Calculated properties

With r²SCAN, we obtain for Ni2Sc6Si (Immm) an absorption of a small sphere in water (400 to 700 nm) of 17 μm²/μm³ and an absorption of a small sphere in water (700 to 1350 nm) of 5.5 μm²/μm³.